We ran HSE06 + spin-orbit coupling on IrSbS in Pca2_1, orthorhombic and found that its intrinsic electrical conductivity divided by the relaxation time at 900 K is 0.00013 ×10¹⁸ per Ω m s.
When Li2PtH2 in Immm, orthorhombic is calculated with r²SCAN + spin-orbit coupling (remark: The undoped crystal's own electrons and holes change the coefficient by 10 μV/K or more up to 10²¹ per cm³ at 300 K, up to 10²¹ at 600 K and up to 10²¹ at 900 K, and the second set's often at heavier doping and lower temperature too. Those values hang on the overlap, and on giving electrons and holes the same relaxation time. r2SCAN can close a real gap. HSE06 gives these bands no gap), the intrinsic electrical conductivity divided by the relaxation time at 300 K is 350 ×10¹⁸ per Ω m s, the intrinsic electrical conductivity divided by the relaxation time at 600 K is 340 ×10¹⁸ per Ω m s and the intrinsic electrical conductivity divided by the relaxation time at 900 K is 340 ×10¹⁸ per Ω m s.
When Tl2PbZrSe4 in C2/c, monoclinic is calculated with r²SCAN + spin-orbit coupling (remark: The undoped crystal's own electrons and holes change the coefficient by 10 μV/K or more up to 10¹⁸ per cm³ at 900 K, and the second set's often at heavier doping and lower temperature too. Those values hang on the gap, and on giving electrons and holes the same relaxation time. r2SCAN usually makes a gap too narrow. HSE06 gives these bands a gap of 0.82 eV), the largest principal value of the undoped σ/τ tensor at 300 K is 5.5e-06 ×10¹⁸ per Ω m s, the largest principal value of the undoped σ/τ tensor at 600 K is 0.0074 ×10¹⁸ per Ω m s, the largest principal value of the undoped σ/τ tensor at 900 K is 0.11 ×10¹⁸ per Ω m s, the second-largest principal value of intrinsic σ/τ at 300 K is 3.2e-06 ×10¹⁸ per Ω m s, the second-largest principal value of intrinsic σ/τ at 600 K is 0.0042 ×10¹⁸ per Ω m s and the second-largest principal value of intrinsic σ/τ at 900 K is 0.059 ×10¹⁸ per Ω m s.
We ran r²SCAN + spin-orbit coupling on CdIn2SnAs4 in I-42m, tetragonal (remark: The undoped crystal's own electrons and holes change the coefficient by 10 μV/K or more up to 10¹⁹ per cm³ at 300 K, up to 10¹⁹ at 600 K and up to 10²⁰ at 900 K, and the second set's often at heavier doping and lower temperature too. Those values, of which some even have their sign reversed, hang on the gap, and on giving electrons and holes the same relaxation time. r2SCAN usually makes a gap too narrow. HSE06 gives these bands a gap of 0.30 eV) and found that its intrinsic electrical conductivity divided by the relaxation time at 300 K is 0.32 ×10¹⁸ per Ω m s, its intrinsic electrical conductivity divided by the relaxation time at 600 K is 0.92 ×10¹⁸ per Ω m s and its intrinsic electrical conductivity divided by the relaxation time at 900 K is 1.8 ×10¹⁸ per Ω m s.
We ran HSE06 + spin-orbit coupling on Sb4Se3S3 in P2_1/m, monoclinic and found that its intrinsic electrical conductivity divided by the relaxation time at 900 K is 0.0012 ×10¹⁸ per Ω m s.
We ran HSE06 + spin-orbit coupling on WP2 in Cmc2_1, orthorhombic and found that its intrinsic electrical conductivity divided by the relaxation time at 300 K is 93 ×10¹⁸ per Ω m s, its intrinsic electrical conductivity divided by the relaxation time at 600 K is 94 ×10¹⁸ per Ω m s and its intrinsic electrical conductivity divided by the relaxation time at 900 K is 96 ×10¹⁸ per Ω m s.
We ran r²SCAN + spin-orbit coupling on HfSnS3 in Pnma, orthorhombic (remark: The undoped crystal's own electrons and holes change the coefficient by 10 μV/K or more up to 10¹⁸ per cm³ at 900 K, and the second set's often at heavier doping and lower temperature too. Those values hang on the gap, and on giving electrons and holes the same relaxation time. r2SCAN usually makes a gap too narrow. HSE06 gives these bands a gap of 1.67 eV) and found that its intrinsic electrical conductivity divided by the relaxation time at 600 K is 4e-05 ×10¹⁸ per Ω m s and its intrinsic electrical conductivity divided by the relaxation time at 900 K is 0.0041 ×10¹⁸ per Ω m s.
We ran HSE06 on trigonal TmH3 and found that its intrinsic electrical conductivity divided by the relaxation time at 300 K is 0.089 ×10¹⁸ per Ω m s, its intrinsic electrical conductivity divided by the relaxation time at 600 K is 0.71 ×10¹⁸ per Ω m s and its intrinsic electrical conductivity divided by the relaxation time at 900 K is 1.8 ×10¹⁸ per Ω m s.
We ran r²SCAN + spin-orbit coupling on RuAsTe in P21/c (remark: The undoped crystal's own electrons and holes change the coefficient by 10 μV/K or more up to 10¹⁹ per cm³ at 900 K, and the second set's often at heavier doping and lower temperature too. Those values hang on the gap, and on giving electrons and holes the same relaxation time. r2SCAN usually makes a gap too narrow. HSE06 gives these bands a gap of 1.60 eV) and found that its intrinsic electrical conductivity divided by the relaxation time at 600 K is 0.00034 ×10¹⁸ per Ω m s and its intrinsic electrical conductivity divided by the relaxation time at 900 K is 0.022 ×10¹⁸ per Ω m s.
When BaYCuTeSe2 in Cmcm is calculated with r²SCAN + spin-orbit coupling (remark: The undoped crystal's own electrons and holes change the coefficient by 10 μV/K or more up to 10¹⁸ per cm³ at 900 K, and the second set's often at heavier doping and lower temperature too. Those values hang on the gap, and on giving electrons and holes the same relaxation time. r2SCAN usually makes a gap too narrow. HSE06 gives these bands a gap of 1.32 eV), the intrinsic electrical conductivity divided by the relaxation time at 600 K is 0.00060 ×10¹⁸ per Ω m s and the intrinsic electrical conductivity divided by the relaxation time at 900 K is 0.021 ×10¹⁸ per Ω m s.
We ran r²SCAN + spin-orbit coupling on NaLi3Si6 in Pnma, orthorhombic (remark: The undoped crystal's own electrons and holes change the coefficient by 10 μV/K or more up to 10¹⁸ per cm³ at 300 K, up to 10¹⁹ at 600 K and up to 10²⁰ at 900 K, and the second set's often at heavier doping and lower temperature too. Those values hang on the gap, and on giving electrons and holes the same relaxation time. r2SCAN usually makes a gap too narrow. HSE06 gives these bands a gap of 0.47 eV) and found that its intrinsic a-axis conductivity per unit relaxation time (σ_a/τ) at T = 300 K is 0.020 ×10¹⁸ per Ω m s, its intrinsic a-axis conductivity per unit relaxation time (σ_a/τ) at T = 600 K is 0.59 ×10¹⁸ per Ω m s, its intrinsic a-axis conductivity per unit relaxation time (σ_a/τ) at T = 900 K is 2.1 ×10¹⁸ per Ω m s, its σ_b/τ (undoped, 300 K) is 0.012 ×10¹⁸ per Ω m s, its σ_b/τ (undoped, 600 K) is 0.44 ×10¹⁸ per Ω m s and its σ_b/τ (undoped, 900 K) is 1.9 ×10¹⁸ per Ω m s.
When Ag3InAl2Se6 in I-4, tetragonal is calculated with r²SCAN + spin-orbit coupling (remark: The undoped crystal's own electrons and holes change the coefficient by 10 μV/K or more up to 10¹⁸ per cm³ at 900 K, and the second set's often at heavier doping and lower temperature too. Those values hang on the gap, and on giving electrons and holes the same relaxation time. r2SCAN usually makes a gap too narrow. HSE06 gives these bands a gap of 1.75 eV), the intrinsic a-axis conductivity per unit relaxation time (σ_a/τ) at T = 900 K is 0.0036 ×10¹⁸ per Ω m s and the ratio of c-axis electrical conductivity to relaxation time at 900 K without doping is 0.0037 ×10¹⁸ per Ω m s.
When Ca4SbAsO in I4mm, tetragonal is calculated with HSE06 + spin-orbit coupling, the intrinsic a-axis conductivity per unit relaxation time (σ_a/τ) at T = 900 K is 0.00016 ×10¹⁸ per Ω m s and the ratio of c-axis electrical conductivity to relaxation time at 900 K without doping is 3.8e-05 ×10¹⁸ per Ω m s.
We ran r²SCAN + spin-orbit coupling on Cs2YbCl4 in I4/mmm, tetragonal (remark: The undoped crystal's own electrons and holes change the coefficient by 10 μV/K or more up to 10¹⁹ per cm³ at 300 K, up to 10²¹ at 600 K and up to 10²¹ at 900 K, and the second set's often at heavier doping and lower temperature too. Those values, of which some even have their sign reversed, hang on the gap, and on giving electrons and holes the same relaxation time. r2SCAN usually makes a gap too narrow; The holes are so heavy that they may hop rather than move in bands, which the calculation assumes) and found that its intrinsic a-axis conductivity per unit relaxation time (σ_a/τ) at T = 300 K is 0.024 ×10¹⁸ per Ω m s, its intrinsic a-axis conductivity per unit relaxation time (σ_a/τ) at T = 600 K is 1.1 ×10¹⁸ per Ω m s, its intrinsic a-axis conductivity per unit relaxation time (σ_a/τ) at T = 900 K is 4.6 ×10¹⁸ per Ω m s, its ratio of c-axis electrical conductivity to relaxation time at 600 K without doping is 0.98 ×10¹⁸ per Ω m s and its ratio of c-axis electrical conductivity to relaxation time at 900 K without doping is 3.3 ×10¹⁸ per Ω m s.
We ran HSE06 + spin-orbit coupling on InSbS in Cm, monoclinic and found that its largest principal value of the undoped σ/τ tensor at 600 K is 5e-05 ×10¹⁸ per Ω m s, its largest principal value of the undoped σ/τ tensor at 900 K is 0.0048 ×10¹⁸ per Ω m s, its second-largest principal value of intrinsic σ/τ at 600 K is 4.5e-05 ×10¹⁸ per Ω m s, its second-largest principal value of intrinsic σ/τ at 900 K is 0.0042 ×10¹⁸ per Ω m s, its smallest eigenvalue of the σ/τ tensor at zero doping and 600 K is 2.7e-05 ×10¹⁸ per Ω m s and its smallest eigenvalue of the σ/τ tensor at zero doping and 900 K is 0.0027 ×10¹⁸ per Ω m s.
When PbSnTe2 in P4/mmm, tetragonal is calculated with r²SCAN + spin-orbit coupling (remark: The undoped crystal's own electrons and holes change the coefficient by 10 μV/K or more up to 10¹⁹ per cm³ at 300 K, up to 10¹⁹ at 600 K and up to 10²⁰ at 900 K, and the second set's often at heavier doping and lower temperature too. Those values hang on the gap, and on giving electrons and holes the same relaxation time. r2SCAN usually makes a gap too narrow. HSE06 gives these bands a gap of 0.04 eV), the intrinsic electrical conductivity divided by the relaxation time at 600 K is 4.9 ×10¹⁸ per Ω m s and the intrinsic electrical conductivity divided by the relaxation time at 900 K is 9.4 ×10¹⁸ per Ω m s.
When MoP2 in Cmc21 is calculated with r²SCAN + spin-orbit coupling (remark: The undoped crystal's own electrons and holes change the coefficient by 10 μV/K or more up to 10²¹ per cm³ at 300 K, up to 10²¹ at 600 K and up to 10²¹ at 900 K, and the second set's often at heavier doping and lower temperature too. Those values, of which some even have their sign reversed, hang on the overlap, and on giving electrons and holes the same relaxation time. r2SCAN can close a real gap. HSE06 gives these bands no gap), the intrinsic electrical conductivity divided by the relaxation time at 300 K is 90 ×10¹⁸ per Ω m s, the intrinsic electrical conductivity divided by the relaxation time at 600 K is 90 ×10¹⁸ per Ω m s and the intrinsic electrical conductivity divided by the relaxation time at 900 K is 92 ×10¹⁸ per Ω m s.
We ran HSE06 + spin-orbit coupling on Ag2BeSiTe4 in I-4, tetragonal and found that its intrinsic a-axis conductivity per unit relaxation time (σ_a/τ) at T = 900 K is 0.00042 ×10¹⁸ per Ω m s and its ratio of c-axis electrical conductivity to relaxation time at 900 K without doping is 0.00036 ×10¹⁸ per Ω m s.
When BiIn3S4 in Cc, monoclinic is calculated with r²SCAN + spin-orbit coupling (remark: The undoped crystal's own electrons and holes change the coefficient by 10 μV/K or more up to 10¹⁸ per cm³ at 600 K and up to 10¹⁹ at 900 K, and the second set's often at heavier doping and lower temperature too. Those values, of which some even have their sign reversed, hang on the gap, and on giving electrons and holes the same relaxation time. r2SCAN usually makes a gap too narrow. HSE06 gives these bands a gap of 1.05 eV), the intrinsic electrical conductivity divided by the relaxation time at 600 K is 0.0027 ×10¹⁸ per Ω m s and the intrinsic electrical conductivity divided by the relaxation time at 900 K is 0.063 ×10¹⁸ per Ω m s.
When TiNiSi-type TiPtGe is calculated with r²SCAN + spin-orbit coupling (remark: The undoped crystal's own electrons and holes change the coefficient by 10 μV/K or more up to 10²⁰ per cm³ at 300 K, up to 10²¹ at 600 K and up to 10²¹ at 900 K, and the second set's often at heavier doping and lower temperature too. Those values hang on the overlap, and on giving electrons and holes the same relaxation time. HSE06 gives these bands no gap), the intrinsic electrical conductivity divided by the relaxation time at 300 K is 12 ×10¹⁸ per Ω m s, the intrinsic electrical conductivity divided by the relaxation time at 600 K is 20 ×10¹⁸ per Ω m s and the intrinsic electrical conductivity divided by the relaxation time at 900 K is 27 ×10¹⁸ per Ω m s.
When SrMgGe in Pnma, orthorhombic is calculated with HSE06 + spin-orbit coupling, the intrinsic a-axis conductivity per unit relaxation time (σ_a/τ) at T = 300 K is 0.0011 ×10¹⁸ per Ω m s, the intrinsic a-axis conductivity per unit relaxation time (σ_a/τ) at T = 600 K is 0.097 ×10¹⁸ per Ω m s, the intrinsic a-axis conductivity per unit relaxation time (σ_a/τ) at T = 900 K is 0.64 ×10¹⁸ per Ω m s, the σ_b/τ (undoped, 300 K) is 0.0032 ×10¹⁸ per Ω m s, the σ_b/τ (undoped, 600 K) is 0.26 ×10¹⁸ per Ω m s and the σ_b/τ (undoped, 900 K) is 1.5 ×10¹⁸ per Ω m s.
When wurtzite-stannite Cu2ZnSiSe4 is calculated with r²SCAN + spin-orbit coupling (remark: The undoped crystal's own electrons and holes change the coefficient by 10 μV/K or more up to 10¹⁸ per cm³ at 900 K, and the second set's often at heavier doping and lower temperature too. Those values hang on the gap, and on giving electrons and holes the same relaxation time. r2SCAN usually makes a gap too narrow. HSE06 gives these bands a gap of 1.64 eV), the intrinsic a-axis conductivity per unit relaxation time (σ_a/τ) at T = 600 K is 0.00074 ×10¹⁸ per Ω m s, the intrinsic a-axis conductivity per unit relaxation time (σ_a/τ) at T = 900 K is 0.026 ×10¹⁸ per Ω m s, the σ_b/τ (undoped, 600 K) is 0.00046 ×10¹⁸ per Ω m s, the σ_b/τ (undoped, 900 K) is 0.016 ×10¹⁸ per Ω m s, the ratio of c-axis electrical conductivity to relaxation time at 600 K without doping is 0.00053 ×10¹⁸ per Ω m s and the ratio of c-axis electrical conductivity to relaxation time at 900 K without doping is 0.018 ×10¹⁸ per Ω m s.
We ran r²SCAN + spin-orbit coupling on CuSbS3 in R-3, rhombohedral (remark: The undoped crystal's own electrons and holes change the coefficient by 10 μV/K or more up to 10¹⁸ per cm³ at 300 K, up to 10¹⁹ at 600 K and up to 10²⁰ at 900 K, and the second set's often at heavier doping and lower temperature too. Those values, of which some even have their sign reversed, hang on the gap, and on giving electrons and holes the same relaxation time. r2SCAN usually makes a gap too narrow. HSE06 gives these bands a gap of 0.86 eV) and found that its intrinsic electrical conductivity divided by the relaxation time at 300 K is 0.0096 ×10¹⁸ per Ω m s, its intrinsic electrical conductivity divided by the relaxation time at 600 K is 0.41 ×10¹⁸ per Ω m s and its intrinsic electrical conductivity divided by the relaxation time at 900 K is 1.9 ×10¹⁸ per Ω m s.
When Cu2CdSiSe2S2 in C2, monoclinic is calculated with r²SCAN + spin-orbit coupling (remark: The undoped crystal's own electrons and holes change the coefficient by 10 μV/K or more up to 10¹⁸ per cm³ at 900 K, and the second set's often at heavier doping and lower temperature too. Those values hang on the gap, and on giving electrons and holes the same relaxation time. r2SCAN usually makes a gap too narrow. HSE06 gives these bands a gap of 1.85 eV), the intrinsic electrical conductivity divided by the relaxation time at 600 K is 0.00020 ×10¹⁸ per Ω m s and the intrinsic electrical conductivity divided by the relaxation time at 900 K is 0.013 ×10¹⁸ per Ω m s.